SrCo4B4 [P42/n] | r²SCAN | cell volume V: 188.8 Å³ | number of formula units Z: 2
Be(OH)F [Cc] | r²SCAN | cell volume V (Z = 4): 139.8 Å³
BaCO3 [Pnma] | LDA | cell volume V: 286.6 Å³ | number of formula units Z: 4
GeSb2SeTe3 [Imm2] | GGA-PBEsol | cell volume V: 421.2 Å³ | number of atoms in the cell: 14
ZrTaSi [P4/nmm] | GGA-PBEsol | cell volume V: 106.6 Å³ | number of atoms in the cell: 6
TiVO4 [Pmn2_1] | GGA-PBE | cell volume V: 137.8 Å³ | number of formula units Z: 2 | volume per atom: 11.48 Å³
Li3BiTe3 [R3c] | GGA-PBEsol | cell volume V (hexagonal axes): 1147 Å³ | number of atoms in the cell: 42 | volume per atom: 27.30 Å³
Ca2MgPd2 [Immm] | r²SCAN | cell volume V: 226.4 Å³ | number of atoms in the cell: 10